Simulation summary

## trigonal As3In4N (P3m1, no. 156), uniaxial [0001] strain of +2%
GGA-PBEsol results
volume: 25.0 Å³ per atom

## rhombohedral At5K4Na (R-3m, no. 166), (11-20) surface plane, thickness t = 5.0 Å
HSE results
surface energy: 0.13 J/m²